Simulation summary

Within r2SCAN+rVV10, selenium monosulfide (SeS) in No. 19 is found to have an elastic stiffness constant C11 of 29.0 GPa, an elastic stiffness constant C12 of 8.3 GPa, an elastic stiffness constant C13 of 6.1 GPa, an elastic stiffness constant C22 of 21.7 GPa, an elastic stiffness constant C23 of 10.1 GPa and an elastic stiffness constant C33 of 17.3 GPa.
Ti3NbMn4 in No. 47 was studied in r²SCAN, where its Nb magnetic moment equals -0.43 Bohr magnetons.
KSn in No. 142 was studied in r2SCAN shifted to the HSE06 gap, where its refractive index for 589 nm light polarised normal to the c axis equals 4.73 and its refractive index nc at 589 nm equals 4.85.
Zr on Y's site in BaYCuTe3 in Cmcm (in the growth that favours it most) was studied in r2SCAN+rVV10 with HSE06 band edges (remark: further charges may be stable), where its formation energy E_f of the defect with charge +1 for a Fermi level at the top of the valence band equals -0.29 eV, its formation energy E_f of the defect with charge 0 for a Fermi level at the top of the valence band equals 0.53 eV and its formation energy E_f of the defect with charge -1 for a Fermi level at the top of the valence band equals 2.07 eV.